{"formula": "orthorhombic MgSO4", "sg": "Cmcm", "case": "magnesium vacancy", "xc": "r²SCAN with HSE06 band edges", "remark": "further charges may be stable", "zero-phonon energy for electron capture at a centre of charge -1 [eV]": 4.99, "relaxation energy E_rel (electron capture, initial charge -1) [eV]": 1.61, "⟨ħω⟩ (e⁻ capture, initial q = -1) [meV]": 107, "lower limit of the Huang-Rhys parameter for electron capture at q = -1": 15.0, "classical electron capture barrier for charge state -1 [eV]": 1.77, "peak emission energy Eem for electron capture at charge -1 (if radiative) [eV]": 3.38}
{"formula": "monoclinic Bi14O16(SeO4)5", "sg": "C2", "case": "interstitial hydrogen atom", "xc": "r²SCAN with HSE06 band edges", "zero-phonon energy for electron capture at a centre of charge 0 [eV]": 2.15, "relaxation energy E_rel (electron capture, initial charge 0) [eV]": 1.38, "⟨ħω⟩ (e⁻ capture, initial q = 0) [meV]": 54, "lower limit of the Huang-Rhys parameter for electron capture at q = 0": 25.4, "classical electron capture barrier for charge state 0 [eV]": 0.11, "peak emission energy Eem for electron capture at charge 0 (if radiative) [eV]": 0.77}
{"formula": "3C-SiC", "sg": "F-43m", "case": "Rh on Si's site", "xc": "r²SCAN with HSE06 band edges", "remark": "further charges may be stable", "zero-phonon energy for hole capture at a centre of charge 0 [eV]": 1.52, "E_rel (h⁺ capture at q = 0) [eV]": 0.27, "mean phonon energy ħω for hole capture at q = 0 [meV]": 83, "HR factor S, lower limit (h⁺ capture, charge state 0)": 3.3, "classical barrier for nonradiative hole capture in charge state 0 [eV]": 1.44, "PL peak position for radiative hole capture by the 0 charge state [eV]": 1.25}
{"formula": "monoclinic AsSF", "sg": "P21/m", "case": "fluorine antisite on the sulfur site", "xc": "r²SCAN+rVV10 with HSE06 band edges", "zero-phonon energy for hole capture at a centre of charge -1 [eV]": 2.08, "E_rel (h⁺ capture at q = -1) [eV]": 0.76, "mean phonon energy ħω for hole capture at q = -1 [meV]": 23, "HR factor S, lower limit (h⁺ capture, charge state -1)": 32.7, "classical barrier for nonradiative hole capture in charge state -1 [eV]": 0.58, "PL peak position for radiative hole capture by the -1 charge state [eV]": 1.32}
{"formula": "SrCuScS3", "sg": "Cmcm", "case": "Zr on Sc's site", "xc": "r²SCAN with HSE06 band edges", "remark": "further charges may be stable", "zero-phonon energy for hole capture at a centre of charge 0 [eV]": 1.56, "E_rel (h⁺ capture at q = 0) [eV]": 0.31, "mean phonon energy ħω for hole capture at q = 0 [meV]": 31, "HR factor S, lower limit (h⁺ capture, charge state 0)": 9.9, "classical barrier for nonradiative hole capture in charge state 0 [eV]": 1.26, "PL peak position for radiative hole capture by the 0 charge state [eV]": 1.25}
{"formula": "tetragonal BeAl2SiN4", "sg": "I-42m", "case": "thulium dopant on an aluminum site", "xc": "r²SCAN with HSE06 band edges", "zero-phonon energy for electron capture at a centre of charge +1 [eV]": 3.86, "relaxation energy E_rel (electron capture, initial charge +1) [eV]": 0.76, "⟨ħω⟩ (e⁻ capture, initial q = +1) [meV]": 82, "lower limit of the Huang-Rhys parameter for electron capture at q = +1": 9.3, "classical electron capture barrier for charge state +1 [eV]": 3.15, "peak emission energy Eem for electron capture at charge +1 (if radiative) [eV]": 3.10}
{"formula": "monoclinic GaAlO3", "case": "aluminum vacancy", "xc": "r²SCAN with HSE06 band edges", "zero-phonon energy for electron capture at a centre of charge -2 [eV]": 2.37, "relaxation energy E_rel (electron capture, initial charge -2) [eV]": 1.17, "⟨ħω⟩ (e⁻ capture, initial q = -2) [meV]": 66, "lower limit of the Huang-Rhys parameter for electron capture at q = -2": 17.6, "classical electron capture barrier for charge state -2 [eV]": 0.31, "peak emission energy Eem for electron capture at charge -2 (if radiative) [eV]": 1.20}
{"formula": "trigonal CsY(SeO4)2", "sg": "P-3m1", "case": "oxygen vacancy, Wyckoff position 2d (1/3, 2/3, 0.09)", "xc": "r²SCAN with HSE06 band edges", "remark": "further charges may be stable; The perfect crystal gains by a distortion that a defect or a carrier set off in another calculation, so it is probably unstable at 0 K, and these numbers are for the undistorted form", "zero-phonon energy for electron capture at a centre of charge +1 [eV]": 5.11, "relaxation energy E_rel (electron capture, initial charge +1) [eV]": 1.34, "⟨ħω⟩ (e⁻ capture, initial q = +1) [meV]": 68, "classical electron capture barrier for charge state +1 [eV]": 2.64, "peak emission energy Eem for electron capture at charge +1 (if radiative) [eV]": 3.77, "PL FWHM (300 K, electron capture, initial charge +1) [eV]": 0.76}
{"formula": "monoclinic Sr6Y2Al4O15", "sg": "C2", "case": "nitrogen dopant on an oxygen site, crystallographic site 2a located at 0, 0.5, 0", "xc": "r²SCAN with HSE06 band edges", "zero-phonon energy for electron capture at a centre of charge 0 [eV]": 3.38, "relaxation energy E_rel (electron capture, initial charge 0) [eV]": 1.33, "⟨ħω⟩ (e⁻ capture, initial q = 0) [meV]": 60, "lower limit of the Huang-Rhys parameter for electron capture at q = 0": 22.3, "peak emission energy Eem for electron capture at charge 0 (if radiative) [eV]": 2.05}
{"formula": "TlNdS2", "sg": "R-3m", "case": "S vacancy", "xc": "r²SCAN+rVV10 with HSE06 band edges", "zero-phonon energy for electron capture at a centre of charge +2 [eV]": 1.21, "relaxation energy E_rel (electron capture, initial charge +2) [eV]": 0.42, "⟨ħω⟩ (e⁻ capture, initial q = +2) [meV]": 15, "lower limit of the Huang-Rhys parameter for electron capture at q = +2": 27.1, "classical electron capture barrier for charge state +2 [eV]": 0.38, "peak emission energy Eem for electron capture at charge +2 (if radiative) [eV]": 0.79}
{"formula": "pyrite-type SnO2", "case": "sulfur dopant on an oxygen site", "xc": "r²SCAN with HSE06 band edges", "remark": "further charges may be stable", "zero-phonon energy for hole capture at a centre of charge 0 [eV]": 1.96, "E_rel (h⁺ capture at q = 0) [eV]": 0.95, "mean phonon energy ħω for hole capture at q = 0 [meV]": 41, "HR factor S, lower limit (h⁺ capture, charge state 0)": 23.1, "classical barrier for nonradiative hole capture in charge state 0 [eV]": 0.26, "PL peak position for radiative hole capture by the 0 charge state [eV]": 1.00}
{"formula": "Y2MoO3(SeO3)3", "sg": "P-1", "case": "interstitial Y", "xc": "r²SCAN with HSE06 band edges", "zero-phonon energy for hole capture at a centre of charge +2 [eV]": 2.13, "E_rel (h⁺ capture at q = +2) [eV]": 1.99}
{"formula": "Hf2TiS6", "sg": "C2/m", "case": "F on S's site, site 4i at 0.37 0 0.98", "xc": "r²SCAN+rVV10 with HSE06 band edges", "remark": "further charges may be stable", "zero-phonon energy for hole capture at a centre of charge 0 [eV]": 0.95, "E_rel (h⁺ capture at q = 0) [eV]": 0.34, "mean phonon energy ħω for hole capture at q = 0 [meV]": 33, "HR factor S, lower limit (h⁺ capture, charge state 0)": 10.3, "classical barrier for nonradiative hole capture in charge state 0 [eV]": 0.27, "PL peak position for radiative hole capture by the 0 charge state [eV]": 0.61}
{"formula": "cubic Y2O3", "case": "arsenic dopant on an yttrium site, crystallographic site 8a located at 0, 0, 0", "xc": "r²SCAN with HSE06 band edges", "zero-phonon energy for hole capture at a centre of charge -2 [eV]": 3.94, "E_rel (h⁺ capture at q = -2) [eV]": 1.11, "mean phonon energy ħω for hole capture at q = -2 [meV]": 47, "HR factor S, lower limit (h⁺ capture, charge state -2)": 23.6, "classical barrier for nonradiative hole capture in charge state -2 [eV]": 1.81, "PL peak position for radiative hole capture by the -2 charge state [eV]": 2.83}
{"formula": "monoclinic As2Se3", "sg": "C2/m", "case": "germanium dopant on an arsenic site, lattice site 4i, frac. coords [0.3, 0, 0.86]", "xc": "DD-RSH-CAM", "zero-phonon energy for hole capture at a centre of charge -1 [eV]": 0.51, "E_rel (h⁺ capture at q = -1) [eV]": 0.23, "mean phonon energy ħω for hole capture at q = -1 [meV]": 18, "HR factor S, lower limit (h⁺ capture, charge state -1)": 12.7, "classical barrier for nonradiative hole capture in charge state -1 [eV]": 0.09, "PL peak position for radiative hole capture by the -1 charge state [eV]": 0.28}
{"formula": "monoclinic BaPd(SO4)2", "sg": "C2/m", "case": "interstitial hydrogen atom", "xc": "r²SCAN with HSE06 band edges", "zero-phonon energy for hole capture at a centre of charge 0 [eV]": 2.02, "E_rel (h⁺ capture at q = 0) [eV]": 1.07, "mean phonon energy ħω for hole capture at q = 0 [meV]": 73, "HR factor S, lower limit (h⁺ capture, charge state 0)": 14.7, "classical barrier for nonradiative hole capture in charge state 0 [eV]": 0.21, "PL peak position for radiative hole capture by the 0 charge state [eV]": 0.95}
{"formula": "orthorhombic ordered Mg0.5Zn0.5O", "sg": "Pmc21", "case": "oxygen vacancy, crystallographic site 2a located at 0, 0.16, 0.62", "xc": "r²SCAN with HSE06 band edges", "remark": "further charges may be stable", "zero-phonon energy for hole capture at a centre of charge 0 [eV]": 2.22, "E_rel (h⁺ capture at q = 0) [eV]": 1.07, "mean phonon energy ħω for hole capture at q = 0 [meV]": 37, "HR factor S, lower limit (h⁺ capture, charge state 0)": 28.6, "classical barrier for nonradiative hole capture in charge state 0 [eV]": 0.31, "PL peak position for radiative hole capture by the 0 charge state [eV]": 1.15}
{"formula": "orthorhombic ScTaO4", "sg": "Pnc2", "case": "interstitial oxygen", "xc": "r²SCAN with HSE06 band edges", "remark": "further charges may be stable", "zero-phonon energy for hole capture at a centre of charge -1 [eV]": 2.99, "E_rel (h⁺ capture at q = -1) [eV]": 2.12, "PL peak position for radiative hole capture by the -1 charge state [eV]": 0.87, "emission FWHM at room temperature for hole capture in charge state -1 [eV]": 0.84}
{"formula": "Sr2Bi2O2S3", "sg": "C2/m", "case": "F on S's site, site 4i at 0.37 0 0.29", "xc": "r²SCAN with HSE06 band edges", "remark": "further charges may be stable", "zero-phonon energy for hole capture at a centre of charge -1 [eV]": 1.29, "E_rel (h⁺ capture at q = -1) [eV]": 0.70, "mean phonon energy ħω for hole capture at q = -1 [meV]": 22, "HR factor S, lower limit (h⁺ capture, charge state -1)": 31.1, "classical barrier for nonradiative hole capture in charge state -1 [eV]": 0.12, "PL peak position for radiative hole capture by the -1 charge state [eV]": 0.59}
{"formula": "rhombohedral YOF", "sg": "R-3m", "case": "zirconium dopant on an yttrium site", "xc": "HSE06", "zero-phonon energy for hole capture at a centre of charge 0 [eV]": 5.56, "E_rel (h⁺ capture at q = 0) [eV]": 1.35, "mean phonon energy ħω for hole capture at q = 0 [meV]": 66, "HR factor S, lower limit (h⁺ capture, charge state 0)": 20.5, "classical barrier for nonradiative hole capture in charge state 0 [eV]": 3.30, "PL peak position for radiative hole capture by the 0 charge state [eV]": 4.21}
{"formula": "trigonal Pb2(BO3)Br", "sg": "P321", "case": "interstitial oxygen", "xc": "r²SCAN with HSE06 band edges", "remark": "further charges may be stable", "zero-phonon energy for electron capture at a centre of charge -1 [eV]": 2.90, "relaxation energy E_rel (electron capture, initial charge -1) [eV]": 1.59, "⟨ħω⟩ (e⁻ capture, initial q = -1) [meV]": 41, "classical electron capture barrier for charge state -1 [eV]": 0.27, "peak emission energy Eem for electron capture at charge -1 (if radiative) [eV]": 1.31, "PL FWHM (300 K, electron capture, initial charge -1) [eV]": 0.74}
{"formula": "orthorhombic ordered Mg0.75Hg0.25O", "sg": "Cmmm", "case": "nickel dopant on a magnesium site, crystallographic site 2a located at 0, 0, 0", "xc": "r²SCAN with HSE06 band edges", "zero-phonon energy for electron capture at a centre of charge +2 [eV]": 1.17, "relaxation energy E_rel (electron capture, initial charge +2) [eV]": 0.73, "⟨ħω⟩ (e⁻ capture, initial q = +2) [meV]": 62, "lower limit of the Huang-Rhys parameter for electron capture at q = +2": 11.9}
{"formula": "monoclinic Mg3Se2S", "sg": "Cc", "case": "iron dopant on a magnesium site, crystallographic site 4a located at 0.0, 0.24, 0.51", "xc": "r²SCAN+rVV10 with HSE06 band edges", "zero-phonon energy for electron capture at a centre of charge +1 [eV]": 2.35, "relaxation energy E_rel (electron capture, initial charge +1) [eV]": 0.37, "⟨ħω⟩ (e⁻ capture, initial q = +1) [meV]": 36, "lower limit of the Huang-Rhys parameter for electron capture at q = +1": 10.1, "classical electron capture barrier for charge state +1 [eV]": 2.69, "peak emission energy Eem for electron capture at charge +1 (if radiative) [eV]": 1.99}
{"formula": "TiSnO4", "sg": "Cm", "case": "Al on Sn's site, site 2a at 0.68 0 0.15", "xc": "r²SCAN with HSE06 band edges", "zero-phonon energy for electron capture at a centre of charge 0 [eV]": 3.09, "relaxation energy E_rel (electron capture, initial charge 0) [eV]": 1.20, "⟨ħω⟩ (e⁻ capture, initial q = 0) [meV]": 56, "lower limit of the Huang-Rhys parameter for electron capture at q = 0": 21.5, "classical electron capture barrier for charge state 0 [eV]": 0.75, "peak emission energy Eem for electron capture at charge 0 (if radiative) [eV]": 1.89}
{"formula": "Pr4Ga2O9", "sg": "P21/c", "case": "N on O's site, site 4e at 0.07 0.75 0.89", "xc": "r²SCAN with HSE06 band edges", "zero-phonon energy for electron capture at a centre of charge 0 [eV]": 3.05, "relaxation energy E_rel (electron capture, initial charge 0) [eV]": 1.21, "⟨ħω⟩ (e⁻ capture, initial q = 0) [meV]": 51, "lower limit of the Huang-Rhys parameter for electron capture at q = 0": 23.5, "peak emission energy Eem for electron capture at charge 0 (if radiative) [eV]": 1.85}
{"formula": "orthorhombic Cu2ZnSnS4", "sg": "Pmn21", "case": "tin antisite on the zinc site", "xc": "r²SCAN with HSE06 band edges", "remark": "further charges may be stable", "zero-phonon energy for hole capture at a centre of charge 0 [eV]": 0.69, "E_rel (h⁺ capture at q = 0) [eV]": 0.29, "mean phonon energy ħω for hole capture at q = 0 [meV]": 22, "HR factor S, lower limit (h⁺ capture, charge state 0)": 12.8, "classical barrier for nonradiative hole capture in charge state 0 [eV]": 0.14, "PL peak position for radiative hole capture by the 0 charge state [eV]": 0.40}
{"formula": "orthorhombic Ba3SnTeS4", "sg": "Cmcm", "case": "fluorine dopant on a sulfur site, 8f site at (0, 0.11, 0.55)", "xc": "r²SCAN+rVV10 with HSE06 band edges", "zero-phonon energy for hole capture at a centre of charge 0 [eV]": 1.42, "E_rel (h⁺ capture at q = 0) [eV]": 1.38}
{"formula": "hexagonal SrSnSi3O9", "sg": "P-6c2", "case": "antimony dopant on a tin site", "xc": "r²SCAN with HSE06 band edges", "zero-phonon energy for hole capture at a centre of charge -1 [eV]": 4.06, "E_rel (h⁺ capture at q = -1) [eV]": 1.46, "mean phonon energy ħω for hole capture at q = -1 [meV]": 71, "HR factor S, lower limit (h⁺ capture, charge state -1)": 20.7, "classical barrier for nonradiative hole capture in charge state -1 [eV]": 1.15, "PL peak position for radiative hole capture by the -1 charge state [eV]": 2.60}
{"formula": "orthorhombic Li(NH3)BH4", "sg": "Pnma", "case": "nitrogen vacancy", "xc": "r²SCAN+rVV10 with HSE06 band edges", "zero-phonon energy for hole capture at a centre of charge -1 [eV]": 4.04, "E_rel (h⁺ capture at q = -1) [eV]": 2.40, "PL peak position for radiative hole capture by the -1 charge state [eV]": 1.65, "emission FWHM at room temperature for hole capture in charge state -1 [eV]": 0.97}
{"formula": "aragonite-type PbCO3", "case": "interstitial copper atom", "xc": "r²SCAN with HSE06 band edges", "zero-phonon energy for electron capture at a centre of charge +2 [eV]": 3.16, "relaxation energy E_rel (electron capture, initial charge +2) [eV]": 1.58, "peak emission energy Eem for electron capture at charge +2 (if radiative) [eV]": 1.57, "PL FWHM (300 K, electron capture, initial charge +2) [eV]": 0.80}
{"formula": "La2Ti2SiO9", "sg": "C2/m", "case": "Mg on La's site, site 4i at 0.11 0 0.69", "xc": "r²SCAN with HSE06 band edges", "remark": "further charges may be stable", "zero-phonon energy for electron capture at a centre of charge 0 [eV]": 3.08, "relaxation energy E_rel (electron capture, initial charge 0) [eV]": 1.25, "⟨ħω⟩ (e⁻ capture, initial q = 0) [meV]": 68, "lower limit of the Huang-Rhys parameter for electron capture at q = 0": 18.5, "classical electron capture barrier for charge state 0 [eV]": 0.66, "peak emission energy Eem for electron capture at charge 0 (if radiative) [eV]": 1.82}
{"formula": "AlAs", "case": "aluminum antisite on the arsenic site", "xc": "r²SCAN with HSE06 band edges", "zero-phonon energy for hole capture at a centre of charge -1 [eV]": 1.07, "E_rel (h⁺ capture at q = -1) [eV]": 0.27, "mean phonon energy ħω for hole capture at q = -1 [meV]": 37, "HR factor S, lower limit (h⁺ capture, charge state -1)": 7.2, "classical barrier for nonradiative hole capture in charge state -1 [eV]": 0.61, "PL peak position for radiative hole capture by the -1 charge state [eV]": 0.80}